DFT results

At the r²SCAN level, ScNiIn2 (I4/mmm, tetragonal) shows a free-carrier plasma frequency of 4.56 eV, a root-mean-square Fermi velocity of 4.81 ×10⁵ m/s, a bulk resistivity × electron mean free path of 12.3 ×10⁻¹⁶ Ω m², a minimum unscreened plasma frequency of 4.46 eV, an ωp,max of 4.76 eV and a ρλ along the most favorable axis of 12.3 ×10⁻¹⁶ Ω m².